Fr2NaH3 (I4/mmm)
functional: GGA-PBEsol
lowest Γ-point phonon frequency excluding acoustic modes (imaginary reported as negative): -295.4 cm⁻¹
average high-frequency dielectric constant: 3.934
n∞ (orientational average): 1.984
signed birefringence (nε − nω): 0.013

Sn4S3Se3Te2 (P3m1)
functional: rVV10
lowest Γ-point phonon frequency excluding acoustic modes (imaginary reported as negative): 16.00 cm⁻¹

half-Heusler ScRhTe, +2.25% (001) biaxial strain, out-of-plane dimension fixed
functional: HSE
lowest Γ-point phonon frequency excluding acoustic modes (imaginary reported as negative): 154.8 cm⁻¹

CO2 (R-3m), at p = 6 GPa
functional: HSE06+D3
lowest Γ-point phonon frequency excluding acoustic modes (imaginary reported as negative): 228.5 cm⁻¹